DFT results

When Cd(0001)/polar orthorhombic hafnia-type ZrO2(110) is calculated with r2SCAN+rVV10 with HSE06 band edges, the n-type SBH is 1.96 eV.
When monoclinic NdCuS2(001) covered by face-centered cubic Pt(111), fit 2 is calculated with r2SCAN+rVV10 with HSE06 band edges (remark: this method failed a lab check: a barrier's change between two metals on one substrate; 4f levels left out), the n-type SBH is 1.28 eV and the p-type SBH is 0.789 eV.